Computed values

Ti₄GaC₂ [Cmcm, no. 63] by r2SCAN -> shear modulus 121 GPa, Young's modulus 296 GPa
Y₃IrPd₂Sn₃ [P-62m, no. 189] by r2SCAN -> shear modulus 43.7 GPa, Young's modulus 116 GPa, Poisson ratio 0.33, density 8.80 g/cm³, hydrostatic bulk modulus 110 GPa, universal anisotropy index 1.1
NbPt₆Zn [P4/mmm, no. 123] by r2SCAN -> shear modulus 94.8 GPa, Young's modulus 253 GPa, Poisson ratio 0.33, density 18.1 g/cm³, hydrostatic bulk modulus 250 GPa, universal anisotropy index 0.32
Hf2TiC2 [C2/m] by r2SCAN -> shear modulus 132 GPa, Young's modulus 321 GPa, Poisson ratio 0.21, density 10.2 g/cm³, hydrostatic bulk modulus 187 GPa, universal anisotropy index 0.08
Sr₂ZnAl [R3m, no. 160] by r2SCAN+rVV10 -> shear modulus 12.2 GPa, Young's modulus 30.8 GPa, Poisson ratio 0.26, density 3.16 g/cm³, hydrostatic bulk modulus 20.1 GPa, universal anisotropy index 2.3
Zr₁₂Sn₂TcSiO₃₂ [P1, no. 1] by r2SCAN -> shear modulus 80 GPa, Young's modulus 209 GPa
Ta₄Co₄Si₇ [I4/mmm, no. 139] by r2SCAN -> shear modulus 141 GPa, Young's modulus 354 GPa, Poisson ratio 0.25, density 10 g/cm³, hydrostatic bulk modulus 237 GPa, universal anisotropy index 0.05
Mn₃Co₄Al [I4/mmm, no. 139] by r2SCAN -> shear modulus 126 GPa, Young's modulus 313 GPa, Poisson ratio 0.24, density 7.79 g/cm³, hydrostatic bulk modulus 202 GPa, universal anisotropy index 0.57